Computed values

Compound & Symmetry & Theory & Shear modulus [GPa] & Young's modulus [GPa] & Poisson ratio & Density [g/cm³] & Hydrostatic bulk modulus [GPa] & Universal anisotropy index \\
\hline
Mn$_2$Pd$_6$Pt & C2/m, #12 & r²SCAN & 57.6 & 155 & 0.35 & 11.7 & 170 & 1.7 \\